r2SCAN meta-GGA run on ordered ZnSe0.75S0.25 in I-42m finished: atomic volume = 21.9 Å3/atom
r2SCAN meta-GGA run on TiRhCuZn in I-4m2 finished: Ti 3d electron count per atom (filled states) = 3.0, centre of gravity of the occupied Ti 3d states with respect to the Fermi energy = -2.41 eV, Rh 4d electron count per atom (filled states) = 8.5, centre of gravity of the occupied Rh 4d states with respect to the Fermi energy = -3.16 eV, Cu 3d electron count per atom (filled states) = 9.7, centre of gravity of the occupied Cu 3d states with respect to the Fermi energy = -3.82 eV
HSE06 hybrid DFT run on AgInO(SO4) in C2/c finished: calculated minimum direct band gap = 3.55 eV, calculated E_g^SOC = 3.37 eV
r2SCAN+rVV10 run on tin in P43212 finished: formation energy from the elements = 0.06 eV/atom; vs measured: Sn (grey, Fd-3m): formation enthalpy -2.1 kJ/mol (298 K)
r2SCAN with HSE06 band edges run on Lu2Ti4O11 in C2/c, Cr substituting for Ti (CrTi), crystallographic site 8f, atomic coordinates (0.11, 0.02, 0.82) (remark: further charges may be stable) finished: number of singly occupied orbitals in the +2 charge state = 0.00, number of singly occupied orbitals in the +1 charge state = 1, number of singly occupied orbitals in the 0 charge state = 2, number of singly occupied orbitals in the -1 charge state = 3
r2SCAN meta-GGA run on Ta8Nb3Ge3C6As3 in C2/m finished: formation energy from the elements = -0.56 eV/atom
r2SCAN shifted to the HSE06 gap run on NaTlRuF6 in P312 finished: calculated absorption threshold measured from the band-gap energy = 0.08 eV, direct optical absorption onset E_onset at 10 μm⁻¹ = 4.64 eV, direct contribution to the absorption coefficient at 589 nm = 0.00 per μm, ideal solar conversion efficiency of a 0.5 micron thick PV cell without phonon-assisted absorption = 5.6 %
HSE06 hybrid DFT run on amorphous Nb2O5, C on O's site, mean over sites (remark: this method missed its lab check; a learned potential made the glass; only 1 of 6 sites gave a value) finished: vertical transition level (-1 → 0) relative to the valence band maximum = 2.66 eV, E_CBM − ε_vert(-1→0) = 1.78 eV